DFT results

## PbPdSe2O6 (space group No. 15)
r2SCAN meta-GGA results
cell volume (Z = 4): 645.4 Å³

## Li2Ca (space group No. 227)
r2SCAN meta-GGA results
unit cell volume (24 atoms): 683.5 Å³
volume per atom: 28.48 Å³

## ordered MgTe0.5Se0.5 (space group No. 160)
r2SCAN+rVV10 results
volume of the unit cell (hexagonal axes, 12 atoms): 354.7 Å³

## Sc2AlGaN4 (space group No. 8)
DFT-LDA results
unit cell volume (16 atoms): 157.8 Å³
volume per atom: 9.862 Å³

## BaCaPt (space group No. 129)
r2SCAN meta-GGA results
conventional cell volume (6 atoms): 188.4 Å³

## Sc5GeSe5 (space group C2/m)
r2SCAN meta-GGA results
cell volume (22 atoms): 486.2 Å³

## LaScO3 (space group No. 167)
DFT (PBEsol) results
unit cell volume (hexagonal axes, Z = 6): 392.2 Å³
volume per atom: 13.07 Å³

## HfTiNi2Ge2 (space group No. 160)
vdW-DF3-opt2 results
unit cell volume (hexagonal axes): 280.9 Å³
number of formula units Z: 3

## ZrAuGe2 (space group No. 129)
SevenNet-l3i5 (machine-learned potential) results
unit cell volume: 147.2 Å³
number of formula units Z: 2

## TlInSe2 (space group No. 194)
r2SCAN meta-GGA results
volume of the conventional unit cell (8 atoms): 218.6 Å³

## CdSb4Se4 (space group No. 164)
r2SCAN+rVV10 results
unit-cell volume (9 atoms): 250.4 Å³

## NbO2I (space group Pnma)
DFT (PBE) results
volume of the unit cell: 346.7 Å³
number of formula units Z: 4
volume per atom: 21.67 Å³

## CsNaGe2O5 (space group No. 14)
HSE06 hybrid DFT results
unit cell volume (Z = 4): 623.9 Å³

## Zr2Al3 (space group No. 83)
r2SCAN-L results
conventional cell volume: 184.4 Å³
number of atoms in the cell: 10

## V2Pd3Au2 (space group P-1)
r2SCAN meta-GGA results
cell volume V (7 atoms): 107.8 Å³

## InSbH6 (space group No. 225)
r2SCAN meta-GGA results
unit cell volume (32 atoms): 482.6 Å³